DFT results

NbIrAuZn (#99) was studied in DFT-r2SCAN, where its mean Bader basin volume (Nb) equals 13.3 Å³, its mean Bader basin volume (Ir) equals 18.5 Å³, its mean Bader basin volume (Au) equals 19.9 Å³ and its mean Bader basin volume (Zn) equals 10.8 Å³.